First-principles data

| Formula | Space group | Theory | Remark | Result |
|---|---|---|---|---|
| HgCd2Se3 | Cc | r²SCAN+rVV10 and r²SCAN | signs depend on the cell's orientation | piezoelectric strain coefficient (d11) 5.0 pC/N; piezoelectric strain coefficient (d12) -5.2 pC/N; piezoelectric strain coefficient (d13) 0.2 pC/N; piezoelectric strain coefficient (d15) 7.1 pC/N; piezoelectric strain coefficient (d24) 8.1 pC/N; piezoelectric strain coefficient (d26) -9.3 pC/N |
| SrLaPS | R3m, #160 | r²SCAN+rVV10 and r²SCAN | signs depend on the cell's orientation | piezoelectric strain coefficient (d15) -4.1 pC/N; piezoelectric strain coefficient (d22) 1.3 pC/N; piezoelectric strain coefficient (d31) -0.1 pC/N; piezoelectric strain coefficient (d33) 0.1 pC/N |
| Hg₃ZnS₄ | P4̄3m, #215 | r²SCAN+rVV10 and r²SCAN | signs depend on the cell's orientation | piezoelectric strain coefficient (d14) 29.5 pC/N |
| ScAlV2O6 | P1 | r²SCAN+U and HSE06 | signs depend on the cell's orientation | piezoelectric strain coefficient (d21) -0.9 pC/N; piezoelectric strain coefficient (d22) -0.3 pC/N; piezoelectric strain coefficient (d23) -0.1 pC/N; piezoelectric strain coefficient (d24) 8.7 pC/N; piezoelectric strain coefficient (d25) 1.2 pC/N; piezoelectric strain coefficient (d26) -4.9 pC/N |
| Cs₂Te₃ | Cmc2₁, #36 | r²SCAN+rVV10 and r²SCAN | signs depend on the cell's orientation | piezoelectric strain coefficient (d15) 31.2 pC/N; piezoelectric strain coefficient (d24) -5.3 pC/N; piezoelectric strain coefficient (d31) 13.1 pC/N; piezoelectric strain coefficient (d32) -4.6 pC/N; piezoelectric strain coefficient (d33) 12.4 pC/N |